Calculated properties

DFT-PBE run on PaRuGa2 (space group Cmcm) finished: volume of the conventional unit cell = 296.0 Å³, number of atoms in the cell = 16, volume per atom = 18.50 Å³
DFT (LDA) run on Au2AlGaSSe3 (space group P1) finished: volume of the conventional unit cell (8 atoms) = 174.0 Å³